Computed values

- solid hydrogen peroxide (H2O2), compare: mixture: PBE against the same mixture energy in PBE above the mixture of its competing phases 268 meV per atom
- Ru3RhB6 in P-6m2, No. 187, compare: mixture: PBE against the same mixture energy in PBE above the mixture of its competing phases 37 meV per atom